First-principles data

Formula	Space group	Method	Result
RbMn2O3	C2221	r²SCAN+U	unit cell volume (24 atoms) 384.2 Å³
Ga2TeSe	R-3m	DFT (r2SCAN)	unit cell volume (hexagonal axes) 273.6 Å³; number of atoms in the cell 12
Sr2HfZn	Cmcm	DFT (r2SCAN)	unit cell volume (32 atoms) 1235 Å³
Hf3GeO8	Cm	DFT (PBEsol)	unit cell volume (24 atoms) 312.0 Å³
Sr2CaMgCu4As4	C2/m	DFT (r2SCAN)	unit cell volume 485.2 Å³; number of atoms in the cell 24
Zn2AgBiO4	Pmc21	PET-OMAD-S (machine-learned potential)	unit cell volume (Z = 2) 215.1 Å³
cobalt ditelluride	P-3m1	r²SCAN+D4	unit cell volume (3 atoms) 67.71 Å³
Mg2CoV2O8	Cmce	r²SCAN+U	unit cell volume 572.5 Å³; number of formula units Z 4; volume per atom 11.01 Å³
La3N2	R-3m	r²SCAN+D3(BJ)	unit cell volume (hexagonal axes, 15 atoms) 340.5 Å³
TiS2	I-42d	hybrid DFT (HSE06)	unit cell volume (12 atoms) 326.4 Å³
Hf3SnO8	Amm2	DFT (PBEsol)	unit cell volume 263.8 Å³; number of atoms in the cell 24; volume per atom 10.99 Å³
PbSiC2	P3m1	PET-OMat-S (machine-learned potential)	unit cell volume 115.4 Å³; number of atoms in the cell 8
MgCdSi2Sb4	I-4	r²SCAN+rVV10	unit cell volume 480.5 Å³; number of atoms in the cell 16
ScSb2Se2S2Br	C2/m	r²SCAN+D3(BJ)	unit cell volume 400.0 Å³; number of formula units Z 2
GeSnSe2	P4/mmm	SevenNet-l3i5 (machine-learned potential)	unit cell volume 102.0 Å³; number of formula units Z 1; volume per atom 25.51 Å³
BaNiGe3	Fmm2	MACE-MPA-0 (machine-learned potential)	unit cell volume 418.4 Å³; number of atoms in the cell 20
Y2OsNiSi2Ge2	Pm	DFT (r2SCAN)	unit cell volume (8 atoms) 142.6 Å³
SnGe	P63mc	WC	unit cell volume (4 atoms) 113.8 Å³
CoPt3Ni4	P4/mmm	EAM (force field)	unit cell volume 97.35 Å³; number of formula units Z 1
LiCl2	P-1	r²SCAN+rVV10	unit cell volume (6 atoms) 124.7 Å³
LaIrSi	I41md	DFT (PBE)	unit cell volume 262.8 Å³; number of atoms in the cell 12; volume per atom 21.90 Å³
SrTcO3	Cmc21	DFT (r2SCAN)	unit cell volume (Z = 8) 516.0 Å³; volume per atom 12.90 Å³
TiSi3C4	Cm	hybrid DFT (HSE06)	unit cell volume 175.2 Å³; number of formula units Z 2
PtPdNi2Si2	P3m1	rSCAN	unit cell volume (6 atoms) 80.40 Å³